{"formula": "KTlHgS₂", "sg": "P2/c", "xc": "r2SCAN+rVV10", "electron effective mass along b [m_0]": 0.35, "electron effective mass at 15° from c* [m_0]": 0.38, "electron effective mass in a direction tilted 15 degrees from the a axis [m_0]": 1.2}
{"formula": "Sc4ZrN5", "sg": "Immm", "case": "(011) surface, ending in N over Zr and, on the other side, ending in Sc over N, Sc, N, Sc, N and Sc", "xc": "r2SCAN", "average surface energy [J m⁻²]": 2.28, "half the trace of the mean surface stress tensor (tensile positive) [N/m]": 0.5}
{"formula": "LaCu₂Sn₂", "sg": "P2₁/m", "xc": "r2SCAN", "unscreened free-electron (Drude) plasma energy [eV]": 4.44, "minimum principal-axis bare plasma energy ħω_p,min [eV]": 3.63, "first (lowest) plasmon energy [eV]": 13.12, "negative of the ratio of the real to the imaginary part of the permittivity at 633 nm": 0.01, "total solar absorptance of an opaque surface [%]": 42, "visible light transmission (VLT) through a 10 nm film [%]": 25}
{"formula": "wurtzite gallium nitride", "sg": "P6₃mc", "case": "C-on-N substitution (CN), in the growth that favours it most", "xc": "r2SCAN with HSE06 band edges", "formation energy at the VBM for charge state +1 [eV]": 2.71, "formation energy at the VBM for charge state 0 [eV]": 2.60, "formation energy at the VBM for charge state -1 [eV]": 3.57}
{"formula": "cubic ScAl₃(100)/tetragonal Sr₂Nb₅O₉(001)", "xc": "r2SCAN+rVV10", "work of separation [J m⁻²]": 1.85, "minimum atom–atom distance between film and substrate [Å]": 2.10, "work function difference (film minus the substrate) [eV]": 2.32}
{"formula": "Ti₅Zn", "sg": "Cmmm", "xc": "r2SCAN", "elastic constant C11 [GPa]": 145, "elastic constant C12 [GPa]": 97.7, "elastic constant C13 [GPa]": 82.3, "elastic constant C22 [GPa]": 144, "elastic constant C23 [GPa]": 91.4, "elastic constant C33 [GPa]": 145}
{"formula": "Zn₄Ga₂Al", "sg": "R-3m", "xc": "r2SCAN", "minimum Zn–Ga interatomic distance [Å]": 2.60, "shortest Zn–Zn distance [Å]": 2.70, "minimum Zn–Al interatomic distance [Å]": 2.76}
{"formula": "CdBeS₂", "sg": "Pna2₁", "xc": "r2SCAN", "energy spacing of the two uppermost valence bands [eV]": 0.00}
{"formula": "NdBi₂O₄Cl", "sg": "P4/mmm", "xc": "HSE06", "remark": "doubtful", "calculated energy gap [eV]": 2.07}
{"formula": "NaCuZrSe₂S", "sg": "Cmcm", "xc": "r2SCAN", "magnitude of C_Q(Cu) [MHz]": 9.63, "maximum copper nuclear quadrupole resonance (NQR) frequency [MHz]": 5.01, "zz component of the Zr electric-field-gradient tensor in its principal axis system [×10²¹ V/m²]": 2.33, "η of the EFG at Zr": 0.76, "magnitude of C_Q(Zr) [MHz]": 9.94, "maximum zirconium nuclear quadrupole resonance (NQR) frequency [MHz]": 2.74}
{"formula": "YMg₂Sn₃", "sg": "Cmmm", "xc": "r2SCAN", "incompressibility [GPa]": 57}
{"formula": "2H-niobium diselenide", "case": "+4.5% shear strain between [1-100] and [0001]", "xc": "HISS", "calculated energy gap [eV]": 0.00, "lab value": "unstrained NbSe2 (2H, P63/mmc): band gap = 0 eV (a metal, no gap)"}